Calculated properties

Q: What does SevenNet-l3i5 (machine-learned potential) give for RbLi2LaCl6 in R-3?
A: The unit-cell volume (hexagonal axes) is 954.5 Å³ and the number of atoms in the cell is 30.

Q: What does r2SCAN+rVV10 give for C40 tantalum disilicide in P6$_{4}$22, hexagonal?
A: The unit-cell volume is 129.1 Å³ and the number of formula units Z is 3.

Task: estimate the r2SCAN+rVV10 result for orthorhombic yttrium oxynitrate in Pcca, orthorhombic.
Answer: unit-cell volume 272.9 Å³ and number of formula units Z 4

Q: What does DFT (r2SCAN) give for orthorhombic Zr$_{3}$Cu$_{4}$Si$_{4}$ in Immm, orthorhombic?
A: The unit-cell volume is 326.5 Å³ and the number of atoms in the cell is 22.

Task: estimate the r2SCAN+D3(BJ)-ATM+SOC result for C14H4Br6N4 in P-1.
Answer: unit-cell volume (Z = 1) 427.6 Å³ and volume per atom 15.27 Å³

Task: estimate the DFT (PBEsol) result for Al3N2Sb in P3m1.
Answer: unit-cell volume 89.06 Å³ and number of formula units Z 1

Q: What does BEEF-vdW give for hexagonal Hf$_{3}$PdCoCuAl$_{3}$ in P$\bar{6}$, hexagonal?
A: The unit-cell volume is 148.7 Å³, the number of formula units Z is 1 and the volume per atom is 16.53 Å³.

Task: estimate the hybrid DFT (HSE06) result for Li4CaSb2 in R-3m.
Answer: unit-cell volume (hexagonal axes) 455.5 Å³ and number of atoms in the cell 21

Q: What does DFT-LDA give for hexagonal Na$_{2}$AgInSe$_{2}$ in P$\bar{6}$m2, hexagonal?
A: The unit-cell volume (6 atoms) is 131.1 Å³.

Q: What does SevenNet-l3i5 (machine-learned potential) give for tetragonal Hf$_{2}$MnCdC in P4/mmm, tetragonal?
A: The unit-cell volume is 80.93 Å³, the number of atoms in the cell is 5 and the volume per atom is 16.19 Å³.

Task: estimate the DFT (r2SCAN) result for monoclinic yttrium niobate in C2/m, monoclinic.
Answer: unit-cell volume (24 atoms) 367.0 Å³

Task: estimate the PET-MAD-S 1.6+D3(BJ) (machine-learned potential) result for cubic Sr$_{2}$CuBi in Fm$\bar{3}$m, cubic.
Answer: unit-cell volume (16 atoms) 489.4 Å³ and volume per atom 30.59 Å³